DFT results

At the r²SCAN shifted to the HSE06 gap level, BaEu(CN2)Br2 (Cm) shows a refractive index n (λ → ∞) of 1.82, an electronic dielectric constant of 3.31, an index of refraction at 589 nm of 1.86, an optical anisotropy Δn in the long-wavelength limit of 0.199, a Δn at 589 nm of 0.212 and an Abbe's number of 23.
According to r²SCAN+U+rVV10 shifted to the HSE06 gap, Hg2NiF8 (C2/m) has a refractive index n (λ → ∞) of 2.03, an electronic dielectric constant of 4.12, an index of refraction at 589 nm of 2.22, an optical anisotropy Δn in the long-wavelength limit of 0.191, a Δn at 589 nm of 0.345 and a direct absorption onset at α = 1 μm⁻¹ of 2.53 eV.
At the r²SCAN shifted to the HSE06 gap level, BaBi2O6 (P-31m) shows a refractive index n (λ → ∞) of 2.00, an electronic dielectric constant of 3.98, an index of refraction at 589 nm of 2.08, an optical anisotropy Δn in the long-wavelength limit of 0.062, a Δn at 589 nm of 0.072 and an Abbe's number of 14.
At the r²SCAN+rVV10 shifted to the HSE06 gap level, (NH4)2Nd2(CO3)(C2O4)3·2H2O (P-1) shows a refractive index n (λ → ∞) of 1.63, an electronic dielectric constant of 2.67, an index of refraction at 589 nm of 1.65, an optical anisotropy Δn in the long-wavelength limit of 0.082, a Δn at 589 nm of 0.088 and an Abbe's number of 53.
At the r²SCAN shifted to the HSE06 gap level, β-strontium imide shows a refractive index n (λ → ∞) of 2.01, an electronic dielectric constant of 4.03, an index of refraction at 589 nm of 2.08, an optical anisotropy Δn in the long-wavelength limit of 0.068, a Δn at 589 nm of 0.084 and an Abbe's number of 17.
According to r²SCAN+rVV10 shifted to the HSE06 gap, orthorhombic C₅H₆ClN₃O (Pnma, #62) has a refractive index n (λ → ∞) of 1.68, an electronic dielectric constant of 2.84, an index of refraction at 589 nm of 1.71, an optical anisotropy Δn in the long-wavelength limit of 0.313, a Δn at 589 nm of 0.338 and an Abbe's number of 38.
At the r²SCAN shifted to the HSE06 gap level, orthorhombic LHO (Cmc2₁, #36) shows a refractive index n (λ → ∞) of 2.00, an electronic dielectric constant of 4.01, an index of refraction at 589 nm of 2.04, an optical anisotropy Δn in the long-wavelength limit of 0.024, a Δn at 589 nm of 0.026 and an Abbe's number of 42.
According to r²SCAN shifted to the HSE06 gap, NASICON Na₄Zr₂Si₃O₁₂ has a refractive index n (λ → ∞) of 1.68, an electronic dielectric constant of 2.82, an index of refraction at 589 nm of 1.70, an optical anisotropy Δn in the long-wavelength limit of 0.022, a Δn at 589 nm of 0.024 and an Abbe's number of 49. Experiment gives Na4Zr2Si3O12 (R-3c) a refractive index of 1.692 (hexagonal, at 589 nm, along c).
At the r²SCAN+rVV10 shifted to the HSE06 gap level, rhombohedral NaAg₂YCl₆ (R3, #146) shows a refractive index n (λ → ∞) of 1.81, an electronic dielectric constant of 3.27, an index of refraction at 589 nm of 1.84, an optical anisotropy Δn in the long-wavelength limit of 0.011, a Δn at 589 nm of 0.011 and an Abbe's number of 35.
According to r²SCAN+rVV10 shifted to the HSE06 gap, tetragonal In₂GaAs₃ (I4̄m2, #119) has a refractive index n (λ → ∞) of 3.43, an electronic dielectric constant of 11.7, an index of refraction at 589 nm of 3.92, an optical anisotropy Δn in the long-wavelength limit of 0.029, a Δn at 589 nm of 0.011 and a direct absorption onset at α = 1 μm⁻¹ of 0.69 eV.
At the r²SCAN+U shifted to the HSE06 gap level, triclinic CaTi₄O₈ (P1̄, #2) shows a refractive index n (λ → ∞) of 2.09, an electronic dielectric constant of 4.36, an index of refraction at 589 nm of 2.26, an optical anisotropy Δn in the long-wavelength limit of 0.421, a Δn at 589 nm of 0.816 and a direct absorption onset at α = 1 μm⁻¹ of 1.76 eV.
At the r²SCAN shifted to the HSE06 gap+SOC level, tetragonal RbSrI₂Br (P4/mmm, #123) shows a refractive index n (λ → ∞) of 1.73, an electronic dielectric constant of 3.00, an index of refraction at 589 nm of 1.78, an optical anisotropy Δn in the long-wavelength limit of 0.025, a Δn at 589 nm of 0.030 and an Abbe's number of 24.
At the r²SCAN+rVV10 shifted to the HSE06 gap level, monoclinic Cs₃Sm₂TbS₆ (C2/m, #12) shows a refractive index n (λ → ∞) of 2.18, an electronic dielectric constant of 4.76, an index of refraction at 589 nm of 2.29, an optical anisotropy Δn in the long-wavelength limit of 0.067, a Δn at 589 nm of 0.085 and an Abbe's number of 14.
According to r²SCAN+rVV10 shifted to the HSE06 gap, triclinic C₁₄H₁₇NO (P1̄, #2) has a refractive index n (λ → ∞) of 1.79, an electronic dielectric constant of 3.19, an index of refraction at 589 nm of 1.84, an optical anisotropy Δn in the long-wavelength limit of 0.319, a Δn at 589 nm of 0.386 and an Abbe's number of 18.
According to r²SCAN+U shifted to the HSE06 gap, NiGeO3 (Pmma) has a refractive index n (λ → ∞) of 1.91, an electronic dielectric constant of 3.66, an index of refraction at 589 nm of 1.95, an optical anisotropy Δn in the long-wavelength limit of 0.045, a Δn at 589 nm of 0.040 and an Abbe's number of 30.
At the r²SCAN shifted to the HSE06 gap+SOC level, trigonal IrSeBr (P3m1, #156) shows a refractive index n (λ → ∞) of 3.01, an electronic dielectric constant of 9.03, an index of refraction at 589 nm of 3.67, an optical anisotropy Δn in the long-wavelength limit of 0.483, a Δn at 589 nm of 0.604 and a direct absorption onset at α = 1 μm⁻¹ of 1.92 eV.